Simulation summary

Formula	Space group	Functional	Result
U2MnCo3Si4	P-4m2	r2SCAN	mean U Bader volume 19.1 Å^3; mean Mn Bader volume 12.3 Å^3; mean Co Bader volume 13.7 Å^3; mean Si Bader volume 14.1 Å^3
rhombohedral KCmS2	R-3m	r²SCAN+rVV10	mean K Bader volume 20.8 Å^3; average Bader volume of Cm 19.7 Å^3; mean S Bader volume 32.9 Å^3
cubic PdSb3	Im-3	r²SCAN+rVV10	mean Pd Bader volume 20.3 Å^3; mean Sb Bader volume 28.1 Å^3
orthorhombic NaLiMgCl4	Imma	r2SCAN	mean Na Bader volume 8.5 Å^3; mean Li Bader volume 4.0 Å^3; mean Mg Bader volume 5.7 Å^3; mean Cl Bader volume 33.8 Å^3
hexagonal AgZn3	P63/mmc	r2SCAN	mean Ag Bader volume 17.9 Å^3; mean Zn Bader volume 13.8 Å^3
rhombohedral FrICl6	R-3m	r²SCAN+rVV10	mean Fr Bader volume 40.0 Å^3; mean I Bader volume 16.9 Å^3; mean Cl Bader volume 32.7 Å^3
C2H16N4O18P2U2	P-1	r²SCAN+rVV10	mean N Bader volume 8.8 Å^3; mean H Bader volume 4.1 Å^3; mean U Bader volume 14.5 Å^3; mean C Bader volume 7.5 Å^3; mean P Bader volume 3.8 Å^3; mean O Bader volume 16.3 Å^3
orthorhombic La4SnSbN	Cmcm	r²SCAN+rVV10	mean La Bader volume 25.1 Å^3; mean Sn Bader volume 47.0 Å^3; mean Sb Bader volume 45.1 Å^3; mean N Bader volume 15.3 Å^3
monoclinic BaIrIn	C2/m	r2SCAN	mean Ba Bader volume 29.1 Å^3; mean Ir Bader volume 27.4 Å^3; mean In Bader volume 30.6 Å^3
monoclinic Zr2TiPd4As4	Pm	r2SCAN	mean Zr Bader volume 13.9 Å^3; mean Ti Bader volume 11.1 Å^3; mean Pd Bader volume 18.3 Å^3; mean As Bader volume 21.0 Å^3
monoclinic ScPuI4	P2/m	r²SCAN+rVV10	mean Sc Bader volume 13.6 Å^3; mean Pu Bader volume 24.1 Å^3; mean I Bader volume 45.5 Å^3
monoclinic AgAuSn3	C2/c	r2SCAN	mean Ag Bader volume 20.9 Å^3; mean Au Bader volume 24.9 Å^3; mean Sn Bader volume 24.1 Å^3
monoclinic Y2NiPtO6	P21/c	r²SCAN+U	mean Y Bader volume 11.9 Å^3; mean Ni Bader volume 8.5 Å^3; mean Pt Bader volume 12.2 Å^3; mean O Bader volume 11.6 Å^3
monoclinic Sr3CaIr2O9	P21/c	r2SCAN	mean Sr Bader volume 16.2 Å^3; mean Ca Bader volume 10.5 Å^3; mean Ir Bader volume 11.2 Å^3; mean O Bader volume 12.9 Å^3
monoclinic Rb2ThF7	C2/c	r2SCAN	mean Rb Bader volume 24.3 Å^3; mean Th Bader volume 16.4 Å^3; mean F Bader volume 14.7 Å^3
Ba3SrPa2N6	C2/m	r2SCAN	mean Ba Bader volume 24.7 Å^3; mean Sr Bader volume 17.7 Å^3; mean Pa Bader volume 17.5 Å^3; mean N Bader volume 16.8 Å^3
Ti6V2Mo	P-1	r2SCAN	mean Ti Bader volume 14.2 Å^3; mean V Bader volume 18.9 Å^3; mean Mo Bader volume 24.3 Å^3
ScRh2Cu	P4/mmm	r2SCAN	mean Sc Bader volume 9.3 Å^3; mean Rh Bader volume 17.8 Å^3; mean Cu Bader volume 12.6 Å^3
monoclinic K2Tc3S6	C2/c	r2SCAN	mean K Bader volume 20.9 Å^3; mean Tc Bader volume 12.7 Å^3; mean S Bader volume 26.7 Å^3
Mg5Ga2As6	Pbam	r2SCAN	mean Mg Bader volume 6.5 Å^3; mean Ga Bader volume 15.9 Å^3; mean As Bader volume 33.6 Å^3
orthorhombic Bi2TiO5	Cmc21	r2SCAN	mean Bi Bader volume 19.5 Å^3; mean Ti Bader volume 8.4 Å^3; mean O Bader volume 15.4 Å^3
tetragonal Cs4InBr5	I4	r²SCAN+rVV10	mean Cs Bader volume 40.6 Å^3; mean In Bader volume 36.6 Å^3; mean Br Bader volume 45.9 Å^3
monoclinic Ca2H3B5O11	C2	r2SCAN	mean Ca Bader volume 12.2 Å^3; mean H Bader volume 2.1 Å^3; mean B Bader volume 1.3 Å^3; mean O Bader volume 14.2 Å^3
trigonal NaZnGaF6	P-31c	r2SCAN	mean Na Bader volume 8.4 Å^3; mean Zn Bader volume 8.7 Å^3; mean Ga Bader volume 6.5 Å^3; mean F Bader volume 14.8 Å^3
trigonal MnRhAsO6	P-31c	r²SCAN+U	mean Mn Bader volume 8.7 Å^3; mean Rh Bader volume 10.4 Å^3; mean As Bader volume 5.9 Å^3; mean O Bader volume 11.2 Å^3
tetragonal Zr5Au4In	P4/mmm	r2SCAN	mean Zr Bader volume 15.6 Å^3; mean Au Bader volume 24.3 Å^3; mean In Bader volume 25.3 Å^3
cubic Cs3SbTe4	I-43m	r²SCAN+rVV10	mean Cs Bader volume 40.8 Å^3; mean Sb Bader volume 28.6 Å^3; mean Te Bader volume 55.2 Å^3
La2AgAu4Zn3	P-4m2	r2SCAN	mean La Bader volume 22.7 Å^3; mean Ag Bader volume 20.3 Å^3; mean Au Bader volume 25.1 Å^3; mean Zn Bader volume 15.0 Å^3
Rb2HfI2Cl4	I4/mmm	r²SCAN+rVV10	mean Rb Bader volume 29.7 Å^3; mean Hf Bader volume 12.1 Å^3; mean I Bader volume 47.0 Å^3; mean Cl Bader volume 33.3 Å^3
monoclinic InNb(PO4)2(SO4)	Cc	r2SCAN	mean In Bader volume 11.3 Å^3; mean Nb Bader volume 9.1 Å^3; mean P Bader volume 2.8 Å^3; mean S Bader volume 3.4 Å^3; mean O Bader volume 16.5 Å^3
K2Cr3O10	P21/c	r2SCAN	mean K Bader volume 19.9 Å^3; mean Cr Bader volume 7.3 Å^3; mean O Bader volume 17.7 Å^3
monoclinic NaLi2Sb3S6	C2/m	r2SCAN	mean Na Bader volume 9.4 Å^3; mean Li Bader volume 4.0 Å^3; mean Sb Bader volume 20.5 Å^3; mean S Bader volume 30.1 Å^3